| compound | symmetry | case | functional | result |
|---|---|---|---|---|
| rhombohedral CdInPS | R3m | - | HSE06+D3 | volume 25 Å³ per atom |
| wurtzite GaP | P63mc | +3% shear strain between [1-100] and [0001] | PET-OMAD-S (machine-learned potential) | energy relative to the unstrained cell 2.208 meV/atom; shear stress 1.149 GPa |